Computed values

DFT (r2SCAN) predicts that Nb2Mo4Si5 in Ibam has a mean Nb Bader volume of 14.2 Å3, a mean Mo Bader volume of 14.8 Å3 and a mean Si Bader volume of 14.6 Å3.
DFT (r2SCAN) gives Ni2PdPt2 in C2/m a minimum Ni–Ni interatomic distance of 2.56 Å, a shortest Ni–Pt bond length of 2.59 Å and a shortest Ni–Pd bond length of 2.66 Å.
r²SCAN+U predicts that Mg14NiCrO16 in Pmmm has a modulus of the chromium nuclear quadrupole coupling e²Qq/h of 33.1 MHz and a position of the highest-frequency peak in the chromium NQR spectrum of 17.2 MHz.
RPBE predicts that fluorite TbO2 in Fm-3m (4f electrons in the valence) has a m_spin(Tb) of 6.21 μB. When it is measured, the ordered moment is 6.25 μB (for Tb).
r²SCAN+rVV10 predicts that C14H12Cl2OS in P1 has an E(VB) − E(VB−1) of 0.02 eV.
r²SCAN+rVV10 gives SrEuMnSe3 in Cmcm an energy above hull (E_hull) of 67 meV/atom, a cohesive energy of the solid of 4.48 eV per atom and a theoretical density of 5.42 g/cm³.
r²SCAN+rVV10 predicts that CsYBeTe3 in Cmcm has an E(VB) − E(VB−1) of 0.09 eV.
r²SCAN+U predicts that Na3Co2SbO6 in C2/m has an elastic tensor component C46 of 2.4 GPa.
DFT (r2SCAN) gives Ag3Au6Zn in P2_1/m a zinc electric field gradient (Vzz) of -1.83 ×10²¹ V/m², an EFG asymmetry (Zn) of 0.52, a modulus of the zinc nuclear quadrupole coupling e²Qq/h of 5.40 MHz and a position of the highest-frequency peak in the zinc NQR spectrum of 1.55 MHz.
hybrid DFT (HSE06) predicts that caesium hexafluoroosmate(V) in R-3 (under uniaxial strain of +1.5% in the [1-100] direction) has a magnetic moment of 0.4 μB per atom.
HSE06 + SOC predicts that Cu2HgSiS4 in I-42m has a σaa/τ at zero doping and T = 900 K of 0.00057 ×10¹⁸ per Ω m s and an intrinsic c-axis conductivity per unit relaxation time (σc/τ) at T = 900 K of 0.00036 ×10¹⁸ per Ω m s.
r²SCAN+rVV10 predicts that C6H10F6N2Si in P2/c has an effective hole mass along a direction 2° from the a axis of 3.7 m₀ and a hole effective mass at 2° from the c* axis of 8.8 m₀.
DFT (r2SCAN) predicts that Er2(C2O4)(HPO3)2·4H2O in P-1 (remark: 4f levels left out) has an energy above hull (E_hull) of 114 meV/atom and a theoretical density of 3.58 g/cm³.
r²SCAN + SOC predicts that Ba2AgSbO6 in I4/m (remark: The undoped crystal's own electrons and holes change the coefficient by 10 μV/K or more up to 10¹⁸ per cm³ at 600 K and up to 10²⁰ at 900 K, and the second set's often at heavier doping and lower temperature too. Those values, of which some even have their sign reversed, hang on the gap, and on giving electrons and holes the same relaxation time. r2SCAN usually makes a gap too narrow. HSE06 gives these bands a gap of 1.86 eV) has an intrinsic Seebeck coefficient at 600 K with DOS scattering of -436 μV/K and an intrinsic Seebeck coefficient at 900 K with DOS scattering of -483 μV/K.
MS-PBEl predicts that a neutral C interstitial in Mo3Cr2N5 in P-6m2 (40-atom cell) has a density of states within about 0.4 eV of the Fermi energy of 0.650 states/eV per atom.
vdW-DF2 gives GeSi4C4Sn in I-4 a lowest zone-center optical phonon frequency (negative if imaginary) of 170.0 cm-1.
r²SCAN+rVV10 gives Cs2CaSn2S4 in C2/m an electron density-of-states effective mass of 0.61 m₀, a CB effective density of states at 300 K of 1.2e+19 cm⁻³, an energy separation to the next conduction band of 0.33 eV, an effective mass (holes) of 0.96 m₀, a density of states effective mass of holes of 1.4 m₀ and a hole effective density of states (Nv) at 300 K of 4.4e+19 cm⁻³.
DFT (r2SCAN) gives BaSrBiSbO6 in R3 a heat of formation of -2.2 eV per atom.
r²SCAN+U predicts that BiMgFeO5 in P2_1/c has an average electron effective mass of 0.56 m₀.
hybrid DFT (HSE06) gives SrAgAsO4 in Cmcm (at the lattice parameters of CaAgAsO4) a calculated bandgap of 3.1 eV.
DFT (r2SCAN) gives Ca3Mg2Ag6 in Im-3m an imaginary part of the interband dielectric function at 3 eV of 2.9 and an imaginary part of the interband dielectric function at 5 eV of 3.5.
DFT (r2SCAN) predicts that YHfZr2N4 in R3m has a daylight transmittance of a 10 nm film of 76 %, a width of the photon-energy range with hyperbolic dispersion of 0.00 eV and an interband ε2 averaged over 800–2500 nm of 17.
DFT (r2SCAN) predicts that CaSnAs2O8 in C2/m has a lattice parameter a of 8.117 Å, a lattice parameter b of 5.556 Å, a lattice parameter c of 7.241 Å, a theoretical density of 4.442 g/cm³, an average nearest-neighbor distance ⟨dNN⟩ of 1.771 Å and a ∠(a, c) of the conventional cell of 91.54 °.
r²SCAN+rVV10 predicts that Y4SiSbSe2 in P2/m has an electron occupation of the 5p subshell per antimony atom of 3.9, a centre of gravity of the occupied Sb 5p states with respect to the Fermi energy of -2.83 eV, an electron occupation of the 4p subshell per selenium atom of 4.7 and a centre of gravity of the occupied Se 4p states with respect to the Fermi energy of -4.65 eV.
r²SCAN+rVV10 predicts that CdSnSb2 in I-42d has a Cd-projected ⟨ωph⟩ of 96 cm-1, a Sn-projected ⟨ωph⟩ of 124 cm-1 and a Sb-projected ⟨ωph⟩ of 119 cm-1.
DFT (r2SCAN) gives the V2Mn5Co2Al3 (100) surface in I-4m2 a WF of 4.7 eV.
DFT (r2SCAN) gives Cr2Ni9Ge in P4/mmm a modulus of the germanium nuclear quadrupole coupling e²Qq/h of 0.331 MHz and a position of the highest-frequency peak in the germanium NQR spectrum of 0.055 MHz.
r²SCAN with the coupling to phonons gives Au2In3 in P6_3/mmc an electronic heat capacity coefficient γel (r2SCAN functional) of 6.52 mJ/(mol K²).
r²SCAN+rVV10 predicts that P63/mmc Zn(0001) on Pm-3m LaAlO3(110) (remark: this method failed a lab check: work of separation) has an interface separation energy of 0.70 J/m^2.
hybrid DFT (HSE06) gives anatase titanium(IV) oxide a calculated bandgap of 3.6 eV. Experimentally, it has a band gap of 3.2 eV (anatase, bulk value).
DFT (r2SCAN) predicts that BaCuVS3 in Cmcm has a heat of formation of -1.4 eV per atom.
PBE0 predicts that a Hf-site vacancy paired with a substitutional F impurity at the O site in monoclinic hafnium(IV) oxide (remark: the host may rearrange around F_O–v_Hf(+1); the host may rearrange around F_O–v_Hf(0)) has an ε(0/+) − Ev of 1.50 eV.